First-principles data

SrYAlSe4 [P21/m]
functional: r²SCAN+rVV10
main component V<sub>zz</sub> of the EFG tensor at Al: 0.70 ×10²¹ V/m²
η of the EFG at Al: 0.66
absolute value of eQV_zz/h at the aluminum nucleus: 2.49 MHz
highest zero-field quadrupole resonance frequency of the Al nuclei: 0.698 MHz

Sn3Si2O(PO4)6 [R-3]
functional: r2SCAN
theoretical density: 3.19 g/cc
E<sub>compound</sub> − E<sub>competing</sub> phases: -5 meV atom⁻¹
energy of cohesion: 5.44 eV atom⁻¹

β-Ta [P42/mnm]
functional: r2SCAN
Fermi-level density of states g(E<sub>F</sub>) in the presence of SOC: 0.71 per eV per atom
E<sub>coh</sub> with spin-orbit coupling: 7.53 eV atom⁻¹
experimental value: Ta (Im-3m): cohesive energy = 781 kJ/mol (0 K)

orthorhombic UNiRuPt [Pmmm, orthorhombic], 99Ru Mössbauer spectrum
functional: r2SCAN
isomeric shift of ruthenium referred to Ru metal: -0.21 mm/s
eQV_zz(Ru): -0.78 mm/s
main component V<sub>zz</sub> of the EFG tensor at Ru: -10.0 ×10²¹ V/m²
η of the EFG at Ru: 0.33